CuAu3Te2 (#166) by r²SCAN+rVV10 shifted to the HSE06 gap → RI (long-wavelength limit) 3.27, ε∞ 10.7, refractive index at 589 nm 3.93, optical birefringence (λ → ∞) 0.210, birefringence (λ = 589 nm) 0.231, absorption threshold for vertical transitions at α = 1 μm⁻¹ 1.75 eV
NbW3(PO4)6 (#1) by r²SCAN+U shifted to the HSE06 gap → RI (long-wavelength limit) 2.14, ε∞ 4.59, refractive index at 589 nm 1.81, optical birefringence (λ → ∞) 0.148, birefringence (λ = 589 nm) 0.092, absorption threshold for vertical transitions at α = 1 μm⁻¹ 0.56 eV
KNaRuCl6 (#163) by r²SCAN+rVV10 shifted to the HSE06 gap → RI (long-wavelength limit) 1.87, ε∞ 3.50, refractive index at 589 nm 1.76, optical birefringence (λ → ∞) 0.043, birefringence (λ = 589 nm) 0.379, absorption threshold for vertical transitions at α = 1 μm⁻¹ 1.88 eV
BeVSi2O6 (#15) by r²SCAN+U shifted to the HSE06 gap → RI (long-wavelength limit) 1.69, ε∞ 2.85, refractive index at 589 nm 1.70, optical birefringence (λ → ∞) 0.024, birefringence (λ = 589 nm) 0.025, Abbe number 64
C8H9I3O2Te (#2) by r²SCAN+rVV10 shifted to the HSE06 gap → RI (long-wavelength limit) 2.28, ε∞ 5.19, refractive index at 589 nm 2.73, optical birefringence (λ → ∞) 0.699, birefringence (λ = 589 nm) 1.370, absorption threshold for vertical transitions at α = 1 μm⁻¹ 2.37 eV
alpha-manganese molybdate by r²SCAN+U shifted to the HSE06 gap → RI (long-wavelength limit) 2.06, ε∞ 4.22, refractive index at 589 nm 2.13, optical birefringence (λ → ∞) 0.027, birefringence (λ = 589 nm) 0.045, Abbe number 19 [measured: refractive index = 2.11 (mean index, strongly birefringent)]
PbUV2O9 (#14) by r²SCAN shifted to the HSE06 gap → RI (long-wavelength limit) 2.08, ε∞ 4.32, refractive index at 589 nm 2.15, optical birefringence (λ → ∞) 0.055, birefringence (λ = 589 nm) 0.067, Abbe number 22
RbGdCdSe3 (#63) by r²SCAN+rVV10 shifted to the HSE06 gap → RI (long-wavelength limit) 2.34, ε∞ 5.46, refractive index at 589 nm 2.49, optical birefringence (λ → ∞) 0.120, birefringence (λ = 589 nm) 0.155, Abbe number 10
Rb3Np3VS8 (#166) by r²SCAN+rVV10 shifted to the HSE06 gap → RI (long-wavelength limit) 2.59, ε∞ 6.72, refractive index at 589 nm 1.75, optical birefringence (λ → ∞) 0.866, birefringence (λ = 589 nm) 1.017, absorption threshold for vertical transitions at α = 1 μm⁻¹ 1.23 eV
Cs2HoTmO4 (#164) by r²SCAN shifted to the HSE06 gap → RI (long-wavelength limit) 1.92, ε∞ 3.69, refractive index at 589 nm 1.95, optical birefringence (λ → ∞) 0.044, birefringence (λ = 589 nm) 0.043, Abbe number 38
CH4N8O4 (#7) by r²SCAN+rVV10 shifted to the HSE06 gap → RI (long-wavelength limit) 1.75, ε∞ 3.06, refractive index at 589 nm 1.79, optical birefringence (λ → ∞) 0.162, birefringence (λ = 589 nm) 0.166, Abbe number 23
Ba2LaCu2NbO8 (#140) by r²SCAN shifted to the HSE06 gap → RI (long-wavelength limit) 2.26, ε∞ 5.13, refractive index at 589 nm 2.41, optical birefringence (λ → ∞) 0.259, birefringence (λ = 589 nm) 0.379, absorption threshold for vertical transitions at α = 1 μm⁻¹ 3.10 eV
ScInCl6 (#5) by r²SCAN+rVV10 shifted to the HSE06 gap → RI (long-wavelength limit) 1.84, ε∞ 3.37, refractive index at 589 nm 1.88, optical birefringence (λ → ∞) 0.038, birefringence (λ = 589 nm) 0.044, Abbe number 29
PbYInBr6 (P-31c) by r²SCAN+rVV10 shifted to the HSE06 gap → RI (long-wavelength limit) 2.05, ε∞ 4.18, refractive index at 589 nm 2.14, optical birefringence (λ → ∞) 0.046, birefringence (λ = 589 nm) 0.051, Abbe number 14
Cs4UGe8O20 (#14) by r²SCAN+U shifted to the HSE06 gap → RI (long-wavelength limit) 1.71, ε∞ 2.91, refractive index at 589 nm 1.73, optical birefringence (λ → ∞) 0.031, birefringence (λ = 589 nm) 0.035, absorption threshold for vertical transitions at α = 1 μm⁻¹ 5.00 eV
Ti2CoIrSb2 (#6) by r²SCAN shifted to the HSE06 gap → RI (long-wavelength limit) 4.06, ε∞ 16.5, refractive index at 589 nm 5.64, optical birefringence (λ → ∞) 0.024, birefringence (λ = 589 nm) 0.047, absorption threshold for vertical transitions at α = 1 μm⁻¹ 1.82 eV
Ba3CaSn2 (#72) by r²SCAN shifted to the HSE06 gap → RI (long-wavelength limit) 3.81, ε∞ 14.6, refractive index at 589 nm 4.08, optical birefringence (λ → ∞) 0.184, birefringence (λ = 589 nm) 0.754, absorption threshold for vertical transitions at α = 1 μm⁻¹ 0.50 eV
LaI2Br (#63) by r²SCAN+rVV10 shifted to the HSE06 gap → RI (long-wavelength limit) 2.18, ε∞ 4.75, refractive index at 589 nm 2.28, optical birefringence (λ → ∞) 0.136, birefringence (λ = 589 nm) 0.169, Abbe number 16
RbBaScSi3O9 (#14) by r²SCAN shifted to the HSE06 gap → RI (long-wavelength limit) 1.68, ε∞ 2.82, refractive index at 589 nm 1.69, optical birefringence (λ → ∞) 0.017, birefringence (λ = 589 nm) 0.018, Abbe number 61
KCu2ICl2 (#11) by r²SCAN+rVV10 shifted to the HSE06 gap → RI (long-wavelength limit) 1.97, ε∞ 3.87, refractive index at 589 nm 2.03, optical birefringence (λ → ∞) 0.078, birefringence (λ = 589 nm) 0.098, Abbe number 22
CsRbThCl6 (#163) by r²SCAN+rVV10 shifted to the HSE06 gap → RI (long-wavelength limit) 1.58, ε∞ 2.50, refractive index at 589 nm 1.60, optical birefringence (λ → ∞) 0.018, birefringence (λ = 589 nm) 0.019, Abbe number 46
YNpO4(OH)2 (#2) by r²SCAN shifted to the HSE06 gap → RI (long-wavelength limit) 1.97, ε∞ 3.87, refractive index at 589 nm 2.03, optical birefringence (λ → ∞) 0.281, birefringence (λ = 589 nm) 0.306, Abbe number 22
CuCrF5 (#12) by r²SCAN+U shifted to the HSE06 gap → RI (long-wavelength limit) 1.54, ε∞ 2.37, refractive index at 589 nm 1.56, optical birefringence (λ → ∞) 0.096, birefringence (λ = 589 nm) 0.112, Abbe number 42
Y6CrSi2S14 (#1) by r²SCAN shifted to the HSE06 gap → RI (long-wavelength limit) 2.50, ε∞ 6.24, refractive index at 589 nm 2.66, optical birefringence (λ → ∞) 0.045, birefringence (λ = 589 nm) 0.142, absorption threshold for vertical transitions at α = 1 μm⁻¹ 1.77 eV